Task: estimate the r2SCAN+rVV10 result for amorphous Si60B40 oxynitride with 48% N (remark: a learned potential made the glass).
Answer: mean Born charge (B) 2.11 e, mean Born charge (N) -2.06 e, mean Born charge (O) -1.78 e and mean Born charge (Si) 3.24 e

Task: estimate the r2SCAN+rVV10 result for melt-quenched amorphous Sb35Ag15Se50 (remark: a learned potential made the glass).
Answer: mean Born charge (Ag) 1.12 e, mean Born charge (Sb) 2.87 e and mean Born charge (Se) -2.35 e

Q: What does r2SCAN+rVV10 give for amorphous Hf54Si24Al11Mg11 oxide (remark: a learned potential made the glass)?
A: The mean Born charge (Al) is 2.98 e, the mean Born charge (Hf) is 4.76 e, the mean Born charge (Mg) is 2.19 e, the mean Born charge (O) is -2.15 e and the mean Born charge (Si) is 3.43 e.

Task: estimate the r2SCAN+rVV10 result for melt-quenched amorphous 29.5In2O3-25.6Ga2O3-45ZnO (mol%) (remark: a learned potential made the glass).
Answer: mean Born charge (Ga) 2.94 e, mean Born charge (In) 3.23 e, mean Born charge (O) -2.08 e and mean Born charge (Zn) 2.16 e

Task: estimate the r2SCAN+rVV10 result for melt-quenched amorphous 69SiO2-31ZnO (mol%) (remark: a learned potential made the glass).
Answer: mean Born charge (O) -1.67 e, mean Born charge (Si) 3.20 e and mean Born charge (Zn) 1.98 e

Q: What does r2SCAN+rVV10 give for melt-quenched amorphous Ge36P7Se51S6 (remark: a learned potential made the glass)?
A: The mean Born charge (Ge) is 2.25 e, the mean Born charge (P) is 0.06 e, the mean Born charge (S) is -1.66 e and the mean Born charge (Se) is -1.40 e.

Q: What does r2SCAN+rVV10 give for melt-quenched amorphous Ge17S83 (remark: a learned potential made the glass)?
A: The mean Born charge (Ge) is 2.37 e and the mean Born charge (S) is -0.49 e.

Q: What does r2SCAN+rVV10 give for melt-quenched amorphous 22.7In2O3-41.7SnO2-35.6ZnO (mol%) (remark: a learned potential made the glass)?
A: The mean Born charge (In) is 3.29 e, the mean Born charge (O) is -2.10 e, the mean Born charge (Sn) is 3.99 e and the mean Born charge (Zn) is 2.19 e.